Simulation summary

| Crystal | Space group | Theory | Result |
|---|---|---|---|
| Sr2MgPt3Sn4 | P-4m2 | r²SCAN | unit-cell volume 237.9 Å³; number of formula units Z 1 |
| triclinic Ta$_{2}$VRu$_{3}$Co$_{3}$Pt$_{3}$ | P-1 | r2SCAN+rVV10 | unit cell volume (12 atoms) 161.6 Å³; volume per atom 13.46 Å³ |